{"formula": "Ba4Sb2O9", "sg": "P6_3/m", "xc": "DFT-r2SCAN", "Frohlich constant for electrons": 2.64, "electron polaron binding energy [meV]": 121, "electron-polaron mass m_pol [m_e]": 0.74, "hole–LO-phonon Fröhlich coupling αh": 9.87, "average energy of the polar longitudinal-optic modes [meV]": 44}
{"formula": "RaSiN2", "sg": "Cmce", "xc": "DFT-r2SCAN", "energy separation ΔE to the next valence band [eV]": 0.00}